DFT results

Crystal  Space group  System  Method  Result
CuW₀.₈₇₅Mo₀.₁₂₅O₄  #2  random-alloy phase  DFT-HSE06  calculated bandgap energy 3.42 eV
orthorhombic CaO₂  #71  -  DFT-PBEsol  softest optical mode frequency at q = 0 (negative if unstable) 222.7 1/cm; lattice thermal conductivity at 300 K, averaged over x, y and z 10.59 W m⁻¹ K⁻¹; average κ_L at 300 K (isotopically pure) 10.67 W m⁻¹ K⁻¹